DFT results

When CuMnVO4 [Cmcm] (temperature: 300) is calculated with self-consistent phonons (a learned potential corrected by r²SCAN+U, on DFT's structure as the potential relaxed it when warm), the vibrational entropy at 300 K by SCPH in a potential corrected to r2SCAN+U is 158.9 J/(mol K), the lowest T at which the phase is dynamically stable (SCPH, MLFF corrected to r2SCAN+U) is 0.0 K and the SCPH anharmonicity parameter σ at T = 300 K with an r2SCAN+U-corrected interatomic potential and no zero-point fluctuations is 0.26.